Calculated properties

| crystal | space group | method | result |
|---|---|---|---|
| W2MoTaN4 | P3m1 | DFT (PBE) | volume of the unit cell 82.29 Å³; number of formula units Z 1 |
| SnZnO₂ | P3m1 | DFT (PBE) | volume of the unit cell (Z = 3) 198.6 Å³; volume per atom 16.55 Å³ |
| rock-salt HfN | - | DFT (PBE) | volume of the unit cell 92.63 Å³; number of atoms in the cell 8 |
| RaMnO(BO3) | Pnma | r2SCAN+U+rVV10 | volume of the unit cell 367.4 Å³; number of formula units Z 4 |